Simulation summary

GdAlO3 perovskite (Pnma) was studied in r2SCAN+rVV10 (remark: in its own antiferromagnetic order), where its total magnetic moment equals 0.00 μB/formula unit.
MoNbCN (P3m1) was studied in DFT-r2SCAN, where its total magnetic moment equals 0.00 μB/formula unit.
manganese silver germanide (Mn₅AgGe₄) (Pbcm) was studied in DFT-r2SCAN (remark: the magnetic order is undecided), where its total magnetic moment equals 15.52 μB/formula unit.
Within DFT-PBEsol, Cu₃GeO₅ (Pmm2) is found to have a total magnetic moment of 0.00 μB/formula unit.
Within PBE+U, cobalt nickel molybdenum oxide (CoNiMo₂O₈) (C2/m) (remark: another spin order may be lower) is found to have a total magnetic moment of 5.00 μB/formula unit.
La4SbO4I (C2/m) was studied in DFT-r2SCAN, where its total magnetic moment equals 0.00 μB/formula unit.
Within DFT-PBEsol, NaAlVO4 (Cmc21) is found to have a total magnetic moment of 0.00 μB/formula unit.
potassium osmium chloride (KOsCl₆) (C2/m) was studied in DFT-r2SCAN, where its total magnetic moment equals 0.00 μB/formula unit.